Simulation summary

Mn1 Si2 Th1 (Cmcm) | r2SCAN | unit cell volume 295.2 Å³ | number of formula units Z 4 | volume per atom 18.45 Å³